First-principles data

Task: estimate the r2SCAN with spin–orbit coupling result for Ag2Te (P212121) (remark: The undoped crystal's own electrons and holes change the coefficient by 10 μV/K or more up to 10²⁰ per cm³ at 300 K, up to 10²⁰ at 600 K and up to 10²⁰ at 900 K, and the second set's often at heavier doping and lower temperature too. Those values, of which some even have their sign reversed, hang on the overlap, and on giving electrons and holes the same relaxation time. r2SCAN can close a real gap. HSE06 gives these bands no gap).
Answer: undoped conductivity over relaxation time (c, 300 K) 3.9 ×10¹⁸ per Ω m s, undoped conductivity over relaxation time (c, 600 K) 4.5 ×10¹⁸ per Ω m s and undoped conductivity over relaxation time (c, 900 K) 5.5 ×10¹⁸ per Ω m s

Task: estimate the DFT-r2SCAN result for La2Pt4InSi3 (P-4m2).
Answer: mean Bader basin volume (La) 20.5 Å³, mean Bader basin volume (Pt) 23.6 Å³, mean Bader basin volume (In) 16.8 Å³ and mean Bader basin volume (Si) 13.7 Å³

Task: estimate the r2SCAN+rVV10 result for VSBr (P21/m).
Answer: net moment 0.67 μB/atom

Q: What does r2SCAN+rVV10 give for Y6SnBi2Te3 (C2/m)?
A: The plasma frequency is 3.74 eV, the rms Fermi velocity is 7.25 ×10⁵ m/s, the resistivity times mean free path is 26.1 ×10⁻¹⁶ Ω m², the lowest plasma frequency is 3.67 eV, the highest plasma frequency is 3.82 eV and the resistivity times mean free path along best axis is 25.1 ×10⁻¹⁶ Ω m².